Computed values

| formula | space group | theory | result |
|---|---|---|---|
| Bi₂NbRh₂Y | Pmn2₁, orthorhombic | r²SCAN | powder d 168 pm/V; largest d with pump and harmonic polarised alike 249 pm/V; Miller ratio 0.028 pm/V |
| S₄SbTl₃ | P1̄, triclinic | r2SCAN+rVV10 | powder d 0.00 pm/V; largest d with pump and harmonic polarised alike 0.00 pm/V |